Simulation summary

Compound; Space group; Case; Theory; Result
SmPdAs; P63mc; -; r²SCAN; "small-sphere absorption in water over the 400–700 nm range 15 μm²/μm³; small-sphere absorption in water over the 700–1350 nm range 1.6 μm²/μm³"
ZrNi2Ir; Pmmn; Mössbauer hyperfine parameters of 193Ir; r²SCAN; δ(Ir) relative to metallic Ir 1.35 mm/s
CaCuAgGa2; I-4m2; -; r²SCAN; "imaginary dielectric function ε2 (interband only) at 0.5 eV 53; imaginary dielectric function ε2 (interband only) at 0.75 eV 21; imaginary dielectric function ε2 (interband only) at 1 eV 23; imaginary dielectric function ε2 (interband only) at 1.25 eV 16; imaginary dielectric function ε2 (interband only) at 1.5 eV 13; imaginary dielectric function ε2 (interband only) at 2 eV 9.8"
ordered CdSe0.25S0.75; Pmn21; temp. 300 K; r²SCAN+rVV10; "grain-interior phonon thermal conductivity parallel to a at 100 nm grain size 2.7 W/m-K; lattice thermal conductivity κL of an individual 100 nm crystallite along the b axis 2.7 W/m-K; intragrain lattice thermal conductivity along c for a grain size of 100 nm 3.0 W/m-K"